Calculations on cubic BaSrCuNbO6 (#216) with DFT (r2SCAN) yield a volumetric mass density of 6.26 g cm⁻³ and an atomization energy per atom of 5.66 eV per atom.